DFT results

Sc<sub>5</sub>NbRu<sub>6</sub> [P-3m1] | r²SCAN | magnetization M: 0.00 μ_B/atom
Sr<sub>2</sub>AlVO<sub>5</sub> [Ima2] | r2SCAN+U and HSE06 (remark: signs depend on the cell's orientation) | piezoelectric strain tensor component d<sub>15</sub>: -6.0 pC/N | piezoelectric strain tensor component d<sub>24</sub>: -2.4 pC/N | piezoelectric strain tensor component d<sub>31</sub>: -3.4 pC/N | piezoelectric strain tensor component d<sub>32</sub>: -0.5 pC/N | piezoelectric strain tensor component d<sub>33</sub>: 2.0 pC/N